formula & space group & system & theory & max(α$_a$, α$_b$, α$_c$) − min(α$_a$, α$_b$, α$_c$) for 300–1200 K (MD, universal ML potential) [×10⁻⁶ K⁻¹] \\
\hline
cubic La$_3$MgO & Pm-3m & temperature: 1200 & PET-MAD & 0.0 \\